Computed values

| Compound | Symmetry | Functional | r2SCAN E_g w/o SOC [eV] |
|---|---|---|---|
| RhLiCs2I6 | P-3m1 | r2SCAN | 1.36 |
| ScRbPo2 | R-3m | r2SCAN | 0.93 |
| BiCaBaH | P4/nmm | r2SCAN | 1.29 |
| YbPbBr4 | P2/m | r2SCAN | 0.41 |
| SrNa2Br2Cl2 | C2/m | r2SCAN | 4.87 |
| Rb4BrClF2 | Imma | r2SCAN | 5.11 |
| Ac2PbBr2 | R-3m | r2SCAN | 0.57 |
| AgCs2AsI6 | Fm-3m | r2SCAN | 0.44 |